First-principles data

Crystal & Symmetry & System & Functional & Phonon-limited in-plane resistivity ρ_ab at 300 K [μΩ cm] & Phonon-limited electrical resistivity ρ_c at 300 K [μΩ cm] & Electron-phonon coupling strength λ & Electron mean free path at 300 K [nm] \\
\hline
MoVN2 & P-3m1, no. 164 & - & GGA-PBEsol & 15.24 & 20.23 & 0.656 & 4.617 \\
Nb3Ta2TiN6 & P3m1, no. 156 & - & r²SCAN & 38.63 & 200.6 & 0.396 & 11.51 \\
Cu5Rh & P4/mmm, no. 123 & same cell size and shape as AuCu5 & r²SCAN & 10.61 & 14.93 & 0.317 & 9.563 \\
SrCuIn2Sn & I4mm & on the lattice of SrAgIn2Sn & GGA-PBEsol & 10.79 & 45.35 & 0.223 & 19.35 \\
SrAg2GeP & I4mm & - & r²SCAN & 15.32 & 18.17 & 0.247 & 14.32 \\
Ti2LaGe4 & I4/mmm, no. 139 & - & r²SCAN & 49.59 & 78.67 & 0.588 & 4.003 \\
Cu2PtMg & P4/mmm, no. 123 & - & r²SCAN & 3.567 & 6.211 & 0.127 & 34.17 \\
AlNi6Hf & P4/mmm, no. 123 & - & r²SCAN & 17.45 & 19.89 & 0.131 & 14.52 \\